First-principles data

formula	symmetry	functional	result
GaPSe₂S₂	P222, orthorhombic	r²SCAN+rVV10 shifted to the HSE06 gap	energy at which direct absorption first reaches 1 per micrometre 2.91 eV; theoretical excess of the optical onset over the energy gap 0.35 eV; energy at which direct absorption first reaches 10 per micrometre 3.77 eV; direct contribution to the absorption coefficient at 589 nm 0.00 per μm; η_max of an ideal 0.5 μm thick solar cell (direct transitions only) 4.7 %
Al₇Pd₂Sc₃	R-3m, rhombohedral	r²SCAN	EFG tensor eigenvalue Vzz for Pd 1.01 ×10²¹ V/m²; palladium electric field gradient (EFG) asymmetry parameter 0.00; magnitude of the Pd quadrupole coupling constant 16.1 MHz; highest pure quadrupole resonance frequency of palladium 4.83 MHz